CsScSeTe (R3m) by r²SCAN -> minimum optical phonon frequency ω_min at the Γ point (imaginary modes negative) 56.05 cm^-1, average ε∞ 6.584, static refractive index n(0) averaged over directions 2.566